r2SCAN run on YMgAg (P-62m) finished: yttrium 4d density of states at the Fermi energy per eV per yttrium atom = 1.39, silver 4d density of states at the Fermi energy per eV per silver atom = 0.049
r2SCAN+rVV10 run on triclinic ZnInBr₃ (P1, no. 1) finished: density of states effective mass for electrons = 1.1 mₑ, effective density of states for electrons at T = 300 K = 2.9e+19 cm^-3, energy separation between the two lowest conduction bands = 0.06 eV, mh* = 2.5 mₑ, valence-band density-of-states effective mass = 3.6 mₑ, VB effective density of states at 300 K = 1.7e+20 cm^-3
r2SCANh run on orthorhombic tin(II) tungstate (Ama2, no. 40) finished: electronic contribution to the dielectric constant = 6.09, frequency of the softest optical mode at the Brillouin-zone center = 46 cm^-1, maximum phonon frequency ω_max at Γ (with NAC) = 946 cm^-1
HSE06+SOC run on rhombohedral InSbSe₂ (R-3m, no. 166), CB electrons finished: (PF/τ)_max (600 K, abs(S) ≥ 100 μV/K) = 46 ×10¹⁰ W/(m K² s), (PF/τ)_max (900 K, abs(S) ≥ 100 μV/K) = 93 ×10¹⁰ W/(m K² s)